Simulation summary

Task: estimate the DFT (r2SCAN) result for HfCo<sub>5</sub> (space group No. 191).
Answer: volume of the unit cell 76.56 Å³ and number of atoms in the cell 6

Task: estimate the MACE-MPA-0 (machine-learned potential) result for Sr<sub>2</sub>CuInO<sub>3</sub>Se (space group No. 129).
Answer: volume of the unit cell 277.7 Å³ and number of atoms in the cell 16

Task: estimate the DFT (PBEsol) result for NaIBr<sub>3</sub> (space group No. 2).
Answer: unit cell volume 343.8 Å³ and number of atoms in the cell 10

Q: What does DFT (r2SCAN) give for Ca<sub>2</sub>Pd<sub>3</sub>B (space group No. 166)?
A: The unit cell volume (hexagonal axes, Z = 3) is 298.3 Å³.

Task: estimate the DFT (PBEsol) result for bcc elemental iron (space group No. 229).
Answer: cell volume (2 atoms) 21.94 Å³

Q: What does DFT (PBEsol) give for YSc<sub>2</sub>Te<sub>3</sub> (space group No. 164)?
A: The volume of the conventional unit cell is 154.1 Å³ and the number of formula units Z is 1.

Task: estimate the r2SCAN+rVV10 result for 2D layered perovskite caesium antimony iodide.
Answer: unit cell volume (Z = 1) 631.8 Å³ and volume per atom 45.13 Å³

Q: What does PBE+D3 give for MgZnAsI (space group No. 156)?
A: The unit cell volume (4 atoms) is 118.5 Å³.

Task: estimate the r2SCAN+D3(BJ) result for 2H-SnS2 (space group P-3m1).
Answer: volume of the unit cell (3 atoms) 68.92 Å³

Task: estimate the r2SCAN+rVV10 result for CsTl3Cl4 (space group Im-3m).
Answer: unit-cell volume (16 atoms) 464.3 Å³ and volume per atom 29.02 Å³

Q: What does DFT (PBEsol) give for Ga2Te5 (space group I4/m)?
A: The conventional cell volume (Z = 2) is 422.6 Å³ and the volume per atom is 30.18 Å³.

Task: estimate the DFT (r2SCAN) result for AgInSe2 (space group Amm2).
Answer: conventional cell volume (Z = 8) 906.3 Å³

Q: What does DFT-LDA give for hcp Ru (space group P63/mmc)?
A: The unit-cell volume is 26.25 Å³, the number of atoms in the cell is 2 and the volume per atom is 13.12 Å³.

Q: What does MACE-MPA-0 (machine-learned potential) give for platinum disulphide (space group No. 205)?
A: The unit cell volume (12 atoms) is 206.1 Å³ and the volume per atom is 17.17 Å³.

Task: estimate the DFT (r2SCAN) result for Ra<sub>3</sub>SeO<sub>6</sub> (space group No. 148).
Answer: cell volume (hexagonal axes) 507.0 Å³, number of formula units Z 3 and volume per atom 16.90 Å³

Q: What does DFT (r2SCAN) give for Rh<sub>2</sub>ZnSi (space group No. 225)?
A: The conventional cell volume is 204.6 Å³ and the number of formula units Z is 4.

Q: What does r2SCAN+rVV10 give for AgBTeSe (space group I212121)?
A: The cell volume is 339.4 Å³ and the number of atoms in the cell is 16.

Task: estimate the DFT (r2SCAN) result for Mo<sub>2</sub>CoBe<sub>3</sub> (space group No. 194).
Answer: unit cell volume 128.8 Å³, number of formula units Z 2 and volume per atom 10.73 Å³

Task: estimate the DFT-LDA result for K<sub>3</sub>Mn<sub>2</sub>Cl<sub>7</sub> (space group No. 139).
Answer: cell volume 583.6 Å³ and number of formula units Z 2

Task: estimate the r2SCAN+rVV10 result for 1T-titanium(IV) selenide.
Answer: volume of the conventional unit cell 66.27 Å³ and number of formula units Z 1

Task: estimate the mBEEF result for HfZr3Ni2 (space group P4mm).
Answer: cell volume V 108.3 Å³, number of atoms in the cell 6 and volume per atom 18.05 Å³

Q: What does r2SCANh give for In2HfWO8 (space group P1)?
A: The conventional cell volume (Z = 1) is 142.2 Å³.

Task: estimate the r2SCAN+rVV10 result for Cs<sub>4</sub>ZnSe<sub>3</sub> (space group No. 2).
Answer: unit cell volume (Z = 2) 665.3 Å³

Q: What does MACE-MPA-0 (machine-learned potential) give for fct iron platinum?
A: The cell volume (Z = 1) is 28.16 Å³.

Task: estimate the DFT (r2SCAN) result for La<sub>2</sub>Pd<sub>6</sub>As (space group No. 225).
Answer: volume of the unit cell 697.3 Å³ and number of atoms in the cell 36

Task: estimate the DFT (r2SCAN) result for In<sub>3</sub>Sn (space group No. 12).
Answer: cell volume V (Z = 2) 212.9 Å³

Q: What does optB88-vdW give for Hf<sub>2</sub>Ge (space group No. 140)?
A: The volume of the unit cell is 233.1 Å³ and the number of atoms in the cell is 12.

Task: estimate the SevenNet-l3i5 (machine-learned potential) result for Sn<sub>4</sub>GeC<sub>3</sub> (space group No. 215).
Answer: volume of the conventional unit cell (8 atoms) 152.1 Å³

Task: estimate the DFT (r2SCAN) result for Sr<sub>3</sub>Sn<sub>4</sub>Bi (space group No. 140).
Answer: conventional cell volume 1043 Å³ and number of formula units Z 4

Task: estimate the DFT (PBEsol) result for Ga<sub>4</sub>In<sub>2</sub>As<sub>5</sub>Sb (space group No. 156).
Answer: volume of the conventional unit cell 305.1 Å³ and number of atoms in the cell 12

Task: estimate the rVV10 result for C<sub>4</sub>Br<sub>2</sub>F<sub>6</sub>Te (space group No. 15).
Answer: unit-cell volume 943.1 Å³, number of atoms in the cell 52 and volume per atom 18.14 Å³

Q: What does PET-OMat-S (machine-learned potential) give for CaZn (space group No. 221)?
A: The unit cell volume (2 atoms) is 50.13 Å³.